Computed values

CsAg<sub>2</sub>Cl<sub>3</sub> (Cmcm, no. 63)
functional: rev-vdW-DF2
cell volume (Z = 4): 721.7 Å³

Ba<sub>8</sub>Bi<sub>15</sub>SbO<sub>48</sub> (P312, no. 149)
functional: DFT-r2SCAN
cell volume (72 atoms): 1254 Å³

gamma-titanium monoaluminide
functional: mBEEF
cell volume (Z = 1): 31.80 Å³

CaPbHf<sub>2</sub>O<sub>6</sub> (Amm2, no. 38)
functional: DFT-PBEsol
cell volume: 267.4 Å³
number of formula units Z: 2
volume per atom: 13.37 Å³

Fr<sub>2</sub>CuAgTiTe<sub>4</sub> (C222, no. 21)
functional: r2SCAN+D3(BJ)
cell volume: 623.3 Å³
number of atoms in the cell: 18

W2RuNi2Si4 (P3m1)
functional: DFT-r2SCAN
cell volume: 132.3 Å³
number of formula units Z: 1

TiTaCu (P4/nmm, no. 129)
functional: SevenNet-l3i5 (machine-learned potential)
cell volume (Z = 2): 95.55 Å³

C40 vanadium disilicide
functional: DFT-PBEsol
cell volume (9 atoms): 112.1 Å³

thortveitite-type magnesium diarsenate
functional: DFT-PBEsol
cell volume (22 atoms): 265.6 Å³
volume per atom: 12.07 Å³

tungsten mononitride (P6<sub>3</sub>mc, no. 186)
functional: vdW-DF-cx
cell volume: 46.72 Å³
number of atoms in the cell: 4
volume per atom: 11.68 Å³

MgPb<sub>3</sub>S<sub>2</sub>SeTe (I4mm, no. 107)
functional: DFT-r2SCAN
cell volume: 901.8 Å³
number of atoms in the cell: 32

TiSnS2Se2 (P-3m1)
functional: DFT (LDA)
cell volume (Z = 1): 127.3 Å³